Formula & Symmetry & Theory & Result \\
\hline
Sn2NF4Cl & Pmmm & PBEsol & unit cell volume 161.5 Å³; number of formula units Z 1 \\
TiB2 & R-3m & rMS-RPBEl & unit cell volume (hexagonal axes, 18 atoms) 170.0 Å³; volume per atom 9.443 Å³ \\
MgAg2SnS4 & P-42m & r²SCAN & unit cell volume (8 atoms) 190.3 Å³ \\
Lu3S2 & R-3m & rev-vdW-DF2 & unit cell volume (hexagonal axes, Z = 3) 325.9 Å³; volume per atom 21.73 Å³ \\
TmLu3Al8 & R3m, rhombohedral & PBEsol & unit cell volume (hexagonal axes) 681.1 Å³; number of atoms in the cell 36 \\
RbAuF6 & R-3m, rhombohedral & r²SCAN & unit cell volume (hexagonal axes, Z = 3) 390.6 Å³ \\
Hf2InB & P63/mmc, hexagonal & r²SCAN & unit cell volume (8 atoms) 151.6 Å³ \\
HfZrNb2N4 & Pmmm, orthorhombic & PBE & unit cell volume 90.79 Å³; number of atoms in the cell 8 \\
AuCuSb2 & P-3m1, trigonal & PBEsol & unit cell volume 83.53 Å³; number of formula units Z 1 \\
InGaAl4Sb4As2 & Cm, monoclinic & r²SCAN & unit cell volume (24 atoms) 673.4 Å³; volume per atom 28.06 Å³ \\
Sc5SbP3Se & Cm & PET-OMat-S (machine-learned potential) & unit cell volume 409.2 Å³; number of atoms in the cell 20 \\
La3P2Te & Immm, orthorhombic & r2SCAN+rVV10 & unit cell volume 354.7 Å³; number of atoms in the cell 12 \\
NbOsBi & F-43m, cubic & HSE12 & unit cell volume (12 atoms) 245.5 Å³ \\
LuYAl2O6 & P-3m1, trigonal & SevenNet-l3i5 (machine-learned potential) & unit cell volume 117.5 Å³; number of formula units Z 1 \\
AlB2-type lutetium diboride & P6/mmm, hexagonal & PBEsol & unit cell volume (3 atoms) 32.74 Å³ \\
Ba2YMoO6 & P21/c, monoclinic & r2SCAN+U & unit cell volume (Z = 2) 297.8 Å³ \\
Ca3Al2Si3O12 & Ia-3d, cubic & BEEF-vdW & unit cell volume (Z = 8) 1717 Å³ \\
V3Al & Fm-3m, cubic & r²SCAN & unit cell volume 227.4 Å³; number of atoms in the cell 16 \\
AlGa2N3 & Imm2, orthorhombic & SevenNet-l3i5 (machine-learned potential) & unit cell volume (Z = 2) 136.3 Å³ \\
MoRu6 & C2/m, monoclinic & GFN1-xTB (tight binding) & unit cell volume 208.2 Å³; number of formula units Z 2 \\
rubidium silicofluoride & Immm, orthorhombic & r²SCAN & unit cell volume 630.0 Å³; number of atoms in the cell 36 \\
strontium dihydroxide & P-3m1, trigonal & r2SCAN+rVV10 & unit cell volume (5 atoms) 62.20 Å³ \\
Ge2SeS & Pmn21, orthorhombic & r2SCAN+rVV10 & unit cell volume 179.1 Å³; number of atoms in the cell 8 \\
europium tantalate & I41/a, tetragonal & r²SCAN & unit cell volume 308.2 Å³; number of atoms in the cell 24 \\